formula & space group & system & theory & computed E_gap [eV] \\
\hline
CTe₂ & Pa3̄ & under an applied pressure of 1.5 GPa & B3LYP & 1.87 \\
rubidium copper scandium bromide (RbCuScBr₆) & P1 & - & HSE & 2.02 \\
GaBP2 & P-4m2 & at 8 GPa & evGW0@r2SCAN & 1.23 \\
lithium scandium plutonium telluride (Li₃ScPu₂Te₆) & C2/m & - & HSE & 1.48 \\